Computed values

Sc2MnGeC in P4/mmm | r2SCAN meta-GGA | Sc 3d orbital occupancy per atom 1.8 | scandium 3d band centre (filled states only, Fermi level at zero) -2.71 eV | Mn 3d orbital occupancy per atom 5.5 | manganese 3d band centre (filled states only, Fermi level at zero) -3.18 eV | Ge 4s orbital occupancy per atom 1.5 | germanium 4s band centre (filled states only, Fermi level at zero) -8.82 eV
AgBeF3 in C2/c | r2SCAN meta-GGA | main component V_zz of the EFG tensor at Be -0.30 ×10²¹ V/m² | quadrupole asymmetry parameter for beryllium 0.83 | Be NQCC (absolute value) 0.385 MHz | highest ν_NQR(Be) 0.214 MHz